At the r2SCAN level, Zr₅Bi₃ intermetallic [P6₃/mcm] shows an energy of formation of -0.4 eV/atom.